* La2ThO3Te2 (space group P4/nmm): r2SCAN mean surface energy of the equilibrium shape 0.20 J/m², share of the equilibrium shape on its main form of face 85 %, flatness of the equilibrium shape 10.73, elongation of the equilibrium shape 1, sphericity of the equilibrium shape 0.43